Calculated properties

We ran DFT (LDA) on monoclinic Cu2GeSeS2 (space group Cc) and found that its unit cell volume (Z = 4) is 452.4 Å³. When monoclinic SnHfCd4O8 (space group P2/m) is calculated with MACE-MPA-0 (machine-learned potential), the unit cell volume (14 atoms) is 186.1 Å³. We ran hybrid DFT (HSE06) on RuRh2Al3 (space group P-3m1) and found that its unit cell volume is 78.17 Å³ and its number of atoms in the cell is 6. We ran DFT (r2SCAN) on monoclinic Ti2Cu3LiO6 (space group C2/m) and found that its unit cell volume (24 atoms) is 265.0 Å³. When trigonal Co7Ti5 (space group P-3m1) is calculated with DFT (PBEsol), the unit cell volume is 147.1 Å³ and the number of formula units Z is 1. We ran hybrid DFT (HSE06) on orthorhombic silver(I) selenide (Ag2Se) (space group Cmcm) and found that its unit cell volume is 294.4 Å³ and its number of formula units Z is 4. We ran DFT (PBEsol) on tetragonal AlNiRuTa (space group P4mm) and found that its unit cell volume is 55.03 Å³ and its number of formula units Z is 1. When monoclinic Zn2CaCs2Se2S2 (space group C2/m) is calculated with WC, the unit cell volume is 487.3 Å³ and the number of atoms in the cell is 18. When tetragonal AlRu4Nb3 (space group I4/mmm) is calculated with SevenNet-0 (machine-learned potential), the unit cell volume (16 atoms) is 248.8 Å³. When tetragonal Fe4Nb4Si7 (space group I4/mmm) is calculated with DFT (r2SCAN), the unit cell volume is 792.6 Å³, the number of atoms in the cell is 60 and the volume per atom is 13.21 Å³. We ran MACE-MPA-0 (machine-learned potential) on orthorhombic SnAuAg2 (space group Pmm2) and found that its unit cell volume is 156.1 Å³ and its number of atoms in the cell is 8. When tetragonal NiTaGe2 (space group I4/mmm) is calculated with SCAN, the unit cell volume is 115.9 Å³ and the number of formula units Z is 2. When LaAu4Ga2Al (space group R-3m) is calculated with DFT (r2SCAN), the unit cell volume (hexagonal axes, Z = 3) is 470.4 Å³. When monoclinic hafnium tritelluride (HfTe3) (space group P2_1/m) is calculated with HSE06+D3(BJ), the unit cell volume is 215.3 Å³ and the number of atoms in the cell is 8. We ran PET-OMat-S (machine-learned potential) on monoclinic NiFe3 (space group P2/m) and found that its unit cell volume is 45.93 Å³ and its number of atoms in the cell is 4. We ran HISS on tetragonal calcium thioaluminate (CaAl2S4) (space group I422) and found that its unit cell volume (14 atoms) is 306.2 Å³. When tetragonal AlPtCoTi (space group I-4m2) is calculated with hybrid DFT (HSE06), the unit cell volume (8 atoms) is 107.8 Å³ and the volume per atom is 13.47 Å³. We ran r²SCAN+rVV10 on monoclinic ScSe2S (space group P2_1/m) and found that its unit cell volume is 177.3 Å³ and its number of atoms in the cell is 8. We ran optPBE-vdW on trigonal zinc diarsenide (ZnAs2) (space group P-3m1) and found that its unit cell volume is 61.58 Å³, its number of formula units Z is 1 and its volume per atom is 20.53 Å³. We ran DFT (PBEsol) on tetragonal In2MoNaF6 (space group I4/mmm) and found that its unit cell volume is 313.7 Å³, its number of atoms in the cell is 20 and its volume per atom is 15.68 Å³. When monoclinic AlGa3P3As (space group Cm) is calculated with SevenNet-l3i5 (machine-learned potential), the unit cell volume is 342.8 Å³, the number of atoms in the cell is 16 and the volume per atom is 21.42 Å³. When monoclinic W2O11P2 (space group P2_1/m) is calculated with DFT (r2SCAN), the unit cell volume is 771.6 Å³, the number of formula units Z is 4 and the volume per atom is 12.86 Å³. When B2 OsHf is calculated with DFT (r2SCAN), the unit cell volume is 34.14 Å³ and the number of formula units Z is 1. We ran r²SCAN+U on brannerite (Ti2UO6) and found that its unit cell volume (18 atoms) is 226.4 Å³. When trigonal SnTiS2Se2 (space group P3m1) is calculated with PBE+D3(BJ), the unit cell volume (6 atoms) is 131.8 Å³. We ran DFT (PBEsol) on triclinic InYSiGeO7 (space group P1) and found that its unit cell volume (Z = 1) is 142.1 Å³. We ran MACE-MPA-0 (machine-learned potential) on orthorhombic NiSrSi3 (space group Fmm2) and found that its unit cell volume is 349.1 Å³ and its number of formula units Z is 4. When orthorhombic AuYSrSe3 (space group Cmcm) is calculated with r²SCAN+SOC, the unit cell volume is 610.8 Å³ and the number of atoms in the cell is 24. When spinel cadmium thiochromite is calculated with PET-OMat-S (machine-learned potential), the unit cell volume (56 atoms) is 1098 Å³. We ran DFT (r2SCAN) on rhombohedral Pd6Ba2SiAs (space group R-3m) and found that its unit cell volume (hexagonal axes) is 640.2 Å³ and its number of formula units Z is 3. When rhombohedral RuCr3V2 (space group R-3m) is calculated with MACE-MPA-0 (machine-learned potential), the unit cell volume (hexagonal axes) is 232.9 Å³ and the number of atoms in the cell is 18. We ran DFT (r2SCAN) on rhombohedral BiCaO3 (space group R3) and found that its unit cell volume (hexagonal axes, Z = 6) is 444.3 Å³.